Computed values

Formula & Space group & Theory & Result \\
\hline
SrCaSi4 & #119 & r2SCAN & nearest neighbours (Si–Si) 2.28 Å; nearest neighbours (Ca–Si) 3.13 Å; nearest neighbours (Sr–Si) 3.15 Å \\
CaCu5Al2 & #71 & r2SCAN & nearest neighbours (Cu–Al) 2.45 Å; nearest neighbours (Cu–Cu) 2.45 Å; nearest neighbours (Ca–Cu) 3.09 Å \\